Compound & Symmetry & Case & Method & Result \\
\hline
PbFCl-type LaSeF & P4/nmm & - & DFT-r2SCAN & absolute entropy at 298.15 K 101.40 J/(mol K) \\
orthorhombic Ti4In2C & Pnnm & double counting: fixed, bands: r2scan, kelvin: 600 & r2SCAN+DMFT at 600 K with a fixed double counting & proportion of states on the magnetic ions at the poorer edge of the DMFT band gap, defined as 0 if the gap is absent or set by a broad band 0.00 %; electronic heat capacity coefficient by DMFT 20.44 mJ/(mol K²) \\
rhombohedral La2PdI2 & R-3m & - & r2SCAN+rVV10 & energy above the hull (EAH) 44 meV per atom; atomization energy per atom 4.44 eV/atom; DOS at the Fermi level 0.19 per eV per atom; bare electronic specific heat coefficient γ 2.30 mJ/(mol K²); density 5.98 g/cm3; SOC-corrected formation energy -1.268 eV/atom \\
orthorhombic ScPtIn4 & Cmcm & - & DFT-r2SCAN & energy above the hull (EAH) 78 meV per atom; atomization energy per atom 3.69 eV/atom; DOS at the Fermi level 0.26 per eV per atom; bare electronic specific heat coefficient γ 3.66 mJ/(mol K²); density 8.68 g/cm3; SOC-corrected formation energy -0.473 eV/atom \\